Computed values

At the diffusion Monte Carlo on cohesion (with LDA's fixed nodes, against r2SCAN+rVV10) level, BaCa2P2 (P-3m1, no. 164) shows a cohesive energy correction ΔE_coh from diffusion quantum Monte Carlo of -0.30 eV/atom.